{"formula": "AuCu3-type ScIn3", "sg": "Pm-3m", "xc": "r2SCAN", "zz component of the Sc electric-field-gradient tensor in its principal axis system [×10²¹ V/m²]": 0.00, "zz component of the In electric-field-gradient tensor in its principal axis system [×10²¹ V/m²]": 10.5, "EFG asymmetry parameter η at the In site": 0.00, "absolute value of eQV_zz/h at the indium nucleus [MHz]": 196, "highest In NQR frequency [MHz]": 32.7}
{"formula": "VPt6Al", "sg": "P4/mmm", "xc": "r2SCAN", "electronic DOS at the Fermi energy [per eV per atom]": 0.61}
{"formula": "LiAgGeO2", "sg": "#136", "xc": "r2SCAN", "crystallographic density Dx [g/cm3]": 4.60, "ΔE vs. competing phases [meV/atom]": 353, "E_coh [eV per atom]": 4.00}
{"formula": "Co2MnSb", "sg": "#225", "case": "on the lattice of Co2MnGa", "xc": "PBEsol", "minimum optical phonon frequency ω_min at the Γ point (imaginary modes negative) [1/cm]": 243.8}
{"formula": "Y5S4", "sg": "#166", "xc": "HSE06", "theoretical Eg [eV]": 0.00}
{"formula": "ordered Hg0.75Cd0.25S", "sg": "#121", "case": "point defect S_Cd, in the growth that favours it most", "xc": "r²SCAN+rVV10 with HSE06 band edges", "remark": "further charges may be stable", "formation energy ΔEf with the Fermi level at the center of the bandgap [eV]": 1.36}
{"formula": "NaBC(11-20) surface", "sg": "#194", "case": "4.2 Å film", "xc": "r2SCAN", "valence band maximum below the vacuum level [eV]": 3.34}
{"formula": "CaGa6", "sg": "P4/mmm", "xc": "HSE06", "formation energy [eV per atom]": -0.27}
{"formula": "amorphous Hf87Ta13 oxide", "xc": "r²SCAN+rVV10", "remark": "a learned potential made the glass", "mass density ρm [g/cm3]": 9.25}
{"formula": "MgScAlHfN4", "sg": "#10", "xc": "RPA@r²SCAN", "mixing energy relative to MgSc2HfN4 and MgAl2HfN4 in the P2/m structure [meV/atom]": 59.51}
{"formula": "Ca2NH", "sg": "#227", "case": "n-type conduction", "xc": "r²SCAN + SOC", "Seebeck coefficient at 600 K and a carrier concentration of 1e+18 cm⁻³ [μV K⁻¹]": -654, "Seebeck coefficient at 600 K and a carrier concentration of 1e+19 cm⁻³ [μV K⁻¹]": -456, "Seebeck coefficient at 600 K and a carrier concentration of 1e+20 cm⁻³ [μV K⁻¹]": -263, "Seebeck coefficient at 600 K and a carrier concentration of 1e+21 cm⁻³ [μV K⁻¹]": -107}
{"formula": "Mo3Co3Cu", "sg": "#160", "case": "at 12 GPa", "xc": "PBEsol", "volumetric strain [%]": -4.638}
{"formula": "FeCo4Ir15", "sg": "#123", "xc": "r2SCAN", "Fe 3d contribution to N(EF) in states per eV per Fe atom": 0.51, "Co 3d contribution to N(EF) in states per eV per Co atom": 0.89, "Ir 5d contribution to N(EF) in states per eV per Ir atom": 0.83}
{"formula": "La4Pt3Te", "sg": "P63/mmc", "xc": "r2SCAN", "formation energy [eV per atom]": -1.40}
{"formula": "BaIn2O4", "sg": "#11", "case": "point defect O_i", "xc": "HSE06", "transition level ε(2+/0) measured from the VBM [eV]": 0.76, "transition level ε(2+/0) measured down from the CBM [eV]": 2.95, "transition level ε(0/-) measured from the VBM [eV]": 2.47, "transition level ε(0/-) measured down from the CBM [eV]": 1.23, "transition level ε(-/2-) measured from the VBM [eV]": 2.77, "transition level ε(-/2-) measured down from the CBM [eV]": 0.93}
{"formula": "SbOSe", "sg": "#5", "xc": "r²SCAN+rVV10", "highest lattice vibrational frequency [1/cm]": 665, "frequency of the highest longitudinal optical (LO) mode at the Γ point [1/cm]": 665}
{"formula": "NiCrV4O12", "sg": "P1", "xc": "r²SCAN+U", "E_hull [meV/atom]": 53, "crystallographic density Dx [g/cm3]": 3.59}
{"formula": "MgAl8V3O16", "sg": "#1", "case": "point defect Va_V^×, V-rich", "xc": "r²SCAN+U", "defect formation enthalpy ΔHf [eV]": 0.63}
{"formula": "As4Se3", "sg": "#166", "xc": "r²SCAN+rVV10", "remark": "metallic, and in good metals electrons carry most of the heat", "ratio of bulk to shear moduli (K/G)": 1.56, "longitudinal speed of sound [km/s]": 3.61, "transverse sound velocity [km/s]": 2.12, "mean sound velocity vm [km/s]": 2.35, "Debye temperature (ΘD) [K]": 246, "κ_min [W m⁻¹ K⁻¹]": 0.54}
{"formula": "BaO3", "sg": "#41", "case": "at 300 K", "xc": "r2SCAN", "phononic part of the thermal conductivity for heat flow along the crystallographic a axis [W m⁻¹ K⁻¹]": 1.9, "κph ∥ b [W m⁻¹ K⁻¹]": 2.4, "κL,c [W m⁻¹ K⁻¹]": 1.7}
{"formula": "Zr3MoN6", "sg": "P21", "xc": "r2SCAN", "crystallographic density Dx [g/cm3]": 5.97, "ΔE vs. competing phases [meV/atom]": 70, "E_coh [eV per atom]": 6.47}
{"formula": "FrY(SeO4)2", "sg": "P-3", "xc": "r2SCAN", "hole effective mass in the ab plane [m_0]": 9.3, "c-axis hole mass mh,c [m_0]": 15}
{"formula": "CaNiO3", "sg": "#186", "xc": "G0W0+BSE", "optical gap (lowest bright exciton) [eV]": 2.841}
{"formula": "bixbyite In2O3", "sg": "#206", "case": "point defect C_In, site 24d at 0.28 0 0.25, in the growth that favours it most", "xc": "r²SCAN with HSE06 band edges", "formation energy at the VBM for charge state +1 [eV]": -0.03, "formation energy at the VBM for charge state 0 [eV]": 2.54}
{"formula": "CrTaF6", "sg": "#225", "xc": "mBEEF", "theoretical Eg [eV]": 0.00}
{"formula": "YAgOSe", "sg": "#129", "xc": "r2SCAN", "nearest-neighbour bond length d(Y–O) [Å]": 2.25, "shortest Ag–Ag distance [Å]": 2.79, "nearest-neighbour bond length d(Ag–Se) [Å]": 2.79}
{"formula": "SrCaNF", "sg": "R3m", "xc": "r2SCAN", "conduction-band effective mass [m_0]": 0.44}
{"formula": "YAlO3(001) surface", "sg": "#62", "case": "10.3 Å film", "xc": "HSE12", "CBM depth below vacuum [eV]": 1.82}
{"formula": "HfPd7Ge2", "sg": "#139", "xc": "r2SCAN", "absolute value of eQV_zz/h at the germanium nucleus [MHz]": 3.14, "highest Ge NQR frequency [MHz]": 0.523}
{"formula": "orthorhombic Ta2NiSe5", "xc": "r²SCAN+rVV10", "solar absorptivity of the opaque material [%]": 62, "fraction of daylight transmitted by a 10-nm-thick film [%]": 38, "spectral width of the hyperbolic regime [eV]": 0.25, "average interband contribution to Im(ε) in the 800–2500 nm range": 7.6}
{"formula": "CuSn4(101) surface", "sg": "#125", "case": "4.3 Å film", "xc": "r²SCAN+SOC", "E_vac − EF [eV]": 4.43}
{"formula": "Zr12RhIn3", "sg": "#123", "xc": "r2SCAN", "Zr 4d contribution to N(EF) in states per eV per Zr atom": 1.07, "Rh 4d contribution to N(EF) in states per eV per Rh atom": 0.90, "In 5s contribution to N(EF) in states per eV per In atom": 0.024, "In 5p contribution to N(EF) in states per eV per In atom": 0.28}